formula & space group & case & theory & remark & result \\
\hline
Cd$_2$AlAsN$_4$ & No. 31 & - & GGA-PBEsol & - & volume 12.8 Å³ per atom \\
V3CrPt12 & P4/mmm & - & r²SCAN & - & states at the Fermi level per eV per atom of its element (V 3d) 1.46; states at the Fermi level per eV per atom of its element (Cr 3d) 0.96; states at the Fermi level per eV per atom of its element (Pt 5d) 0.79 \\
Rb$_2$La$_2$S$_3$ & No. 166 & - & r2SCAN+rVV10 & - & formation energy -1.93 eV per atom \\
PbLaBr$_5$ & No. 11 & - & r2SCAN+rVV10 & - & energy above hull 66 meV/atom; cohesive energy 3.81 eV/atom; density 5.28 g/cm³; formation energy with spin-orbit coupling -1.658 eV/atom \\
Ba$_2$Sr$_3$Bi$_3$ & No. 193 & - & r2SCAN+rVV10 & - & electrons per atom (filled shells, Ba 5p) 6.0; band centre from the Fermi level (filled shells, Ba 5p) -14.53 eV; electrons per atom (filled shells, Bi 6s) 1.8; band centre from the Fermi level (filled shells, Bi 6s) -10.62 eV; electrons per atom (filled shells, Bi 6p) 4.9; band centre from the Fermi level (filled shells, Bi 6p) -2.12 eV \\
Cs$_3$Tb$_2$DyS$_6$ & No. 12 & - & HSE & 4f levels left out & theoretical band gap 2.99 eV \\
ZnSe$_{1-x}$Te$_x$ (x = 0.3125)–Zn$_x$Mg$_{1-x}$S (x = 0.1875) heterointerface on a (001) GaAs substrate & - & - & HSE06 + SOC & - & electron barrier from the first layer into the second 0.341 eV; hole barrier from the first layer into the second 1.984 eV; theoretical first layer's gap 1.835 eV; theoretical second layer's gap 4.159 eV \\
MnTeS$_2$ & No. 10 & - & r2SCAN+rVV10 & - & energy above hull 56 meV/atom; cohesive energy 3.57 eV/atom; density 4.39 g/cm³; formation energy with spin-orbit coupling -0.546 eV/atom \\
Sc$_4$PdInAl$_2$ & No. 166 & - & r²SCAN & - & elastic constant (C11) 153 GPa; elastic constant (C12) 64.0 GPa; elastic constant (C13) 44.8 GPa; elastic constant (C33) 173 GPa; elastic constant (C44) 30.0 GPa; elastic constant (C14) -21.7 GPa \\
Na$_2$ScSbS$_4$ & No. 74 & - & r²SCAN & - & distance to the next valence band 0.13 eV \\
amorphous silicon-nitrogen-hydrogen (30.8 at.% Si, 43.4 at.% N and 25.8 at.% H, density 2.3 g/cm³) & - & - & r2SCAN+rVV10 & a learned potential made the glass & pressure -2.5 GPa \\
Ti$_4$In$_3$ & - & (0001) surface slab, t$_{film}$ ≈ 12 Å, surface ∥ parent {0001}_hex & HSE & - & density of states within about 0.2 eV of the Fermi level 0.617 states/eV per atom \\